DFT results

the Sc-Zn-Ga compound ScZnGa (#186) was studied in r²SCAN, where its energy above hull equals 0.0 meV/atom, its cohesive energy equals 3.40 eV/atom, its states at Fermi level equals 0.15 per eV per atom, its unenhanced Sommerfeld coefficient equals 1.08 mJ/(mol K²) and its density equals 5.74 g/cm³.

the Ca-La-In-Sn compound CaLaInSn (#47) was studied in r²SCAN, where its energy above hull equals 94 meV/atom, its cohesive energy equals 3.61 eV/atom, its states at Fermi level equals 0.42 per eV per atom, its unenhanced Sommerfeld coefficient equals 3.96 mJ/(mol K²), its density equals 5.81 g/cm³ and its formation energy with spin-orbit coupling equals -0.701 eV/atom.

the Mn-Ni-Rh compound Mn3NiRh12 (#123) was studied in r²SCAN, where its energy above hull equals 21 meV/atom, its cohesive energy equals 5.13 eV/atom, its states at Fermi level equals 1.10 per eV per atom, its unenhanced Sommerfeld coefficient equals 41.6 mJ/(mol K²) and its density equals 11.16 g/cm³.

Within r²SCAN, Ir2ZrAl (I4/mmm) is found to have an energy above hull of 10 meV/atom, a cohesive energy of 6.89 eV/atom, a states at Fermi level of 0.20 per eV per atom, an unenhanced Sommerfeld coefficient of 1.88 mJ/(mol K²), a density of 13.22 g/cm³ and a formation energy with spin-orbit coupling of -0.981 eV/atom.

the titanium gallium oxide Ti3GaO (#63) was studied in PBEsol+DMFT, where its electronic heat capacity coefficient γ equals 11.185 mJ/(mol K²).

Within r²SCAN, the Zr-Ta-Rh compound Zr2TaRh3 (#71) is found to have an energy above hull of 12 meV/atom, a cohesive energy of 6.70 eV/atom, a states at Fermi level of 0.41 per eV per atom, an unenhanced Sommerfeld coefficient of 5.82 mJ/(mol K²), a density of 10.58 g/cm³ and a formation energy with spin-orbit coupling of -0.759 eV/atom.

Within r²SCAN, PNO (#24) is found to have a lowest optical phonon at the zone centre (negative if imaginary) of 230.6 cm⁻¹, a mean linear thermal expansion coefficient at 300 K of 5.921 10⁻⁶/K, a mean Grüneisen parameter at 300 K of 0.522, a heat capacity at constant pressure at 300 K of 40.95 J/(mol K) and an entropy at 298.15 K of 33.06 J/(mol K).

the La-Ag-Bi compound La2AgBi (#123) was studied in r2SCAN+rVV10, where its energy above hull equals 112 meV/atom, its cohesive energy equals 4.21 eV/atom, its states at Fermi level equals 0.63 per eV per atom, its unenhanced Sommerfeld coefficient equals 5.92 mJ/(mol K²), its density equals 8.29 g/cm³ and its formation energy with spin-orbit coupling equals -0.658 eV/atom.

the manganese tantalum sulfide MnTa2S5 (#63) was studied in r2SCAN+rVV10, where its energy above hull equals 132 meV/atom, its cohesive energy equals 5.50 eV/atom, its states at Fermi level equals 0.18 per eV per atom, its unenhanced Sommerfeld coefficient equals 3.36 mJ/(mol K²), its density equals 5.83 g/cm³ and its formation energy with spin-orbit coupling equals -1.059 eV/atom.

Tb2O2S (#164) was studied in r²SCAN, where its isochoric heat capacity (50 K) equals 20.5 J/(mol K), its isochoric heat capacity (100 K) equals 52.0 J/(mol K), its isochoric heat capacity (200 K) equals 89.5 J/(mol K), its isochoric heat capacity (298 K) equals 105.5 J/(mol K), its isochoric heat capacity (600 K) equals 119.5 J/(mol K) and its isochoric heat capacity (1000 K) equals 122.5 J/(mol K).

the calcium gold arsenide CaAuAs (#194) was studied in r²SCAN, where its energy above hull equals 0.0 meV/atom, its cohesive energy equals 3.78 eV/atom, its states at Fermi level equals 0.03 per eV per atom, its unenhanced Sommerfeld coefficient equals 0.21 mJ/(mol K²), its density equals 7.72 g/cm³ and its formation energy with spin-orbit coupling equals -1.001 eV/atom.

the Ag-Cu-Al compound AgCu2Al (#187) was studied in PBEsol, where its lowest optical phonon at the zone centre (negative if imaginary) equals 73.56 cm⁻¹, its mean linear thermal expansion coefficient at 300 K equals 16.41 10⁻⁶/K, its thermal expansion coefficient across the c axis at 300 K equals 16.99 10⁻⁶/K, its thermal expansion coefficient along the c axis at 300 K equals 15.23 10⁻⁶/K, its mean Grüneisen parameter at 300 K equals 2.264 and its heat capacity at constant pressure at 300 K equals 97.28 J/(mol K).